Fe1 Ge1 Se1 (space group P2₁/c) was studied in r2SCAN, where its C46 equals 0.6 GPa. Within r²SCAN+rVV10, hexagonal ZnS(101̄0) on top of Cu₂HgSiS₄(010) is found to have a work of separation of 0.554 J m⁻², a minimum atom–atom distance between film and substrate of 2.28 angstrom and a potential step due to the interface dipole of 0.315 eV. Within r2SCAN, Fe4 Ge2 Si2 Ti3 (space group Immm) is found to have a Ti 3d PDOS per atom integrated over occupied states of 3.0, a centre of gravity of the occupied Ti 3d states with respect to the Fermi energy of -1.98 eV, a Fe 3d PDOS per atom integrated over occupied states of 6.9, a centre of gravity of the occupied Fe 3d states with respect to the Fermi energy of -2.65 eV, a Ge 4s PDOS per atom integrated over occupied states of 1.4 and a centre of gravity of the occupied Ge 4s states with respect to the Fermi energy of -9.34 eV. Within HSE06 + SOC, holes in Cs2HfF6 (space group P-3m1) (remark: The holes are so heavy that they may hop rather than move in bands, which the calculation assumes) is found to have a Seebeck coefficient S at T = 300 K and doping concentration 1e+18 cm⁻³ of 764 μV K⁻¹, a Seebeck coefficient S at T = 300 K and doping concentration 1e+19 cm⁻³ of 566 μV K⁻¹, a Seebeck coefficient S at T = 300 K and doping concentration 1e+20 cm⁻³ of 370 μV K⁻¹ and a Seebeck coefficient S at T = 300 K and doping concentration 1e+21 cm⁻³ of 191 μV K⁻¹.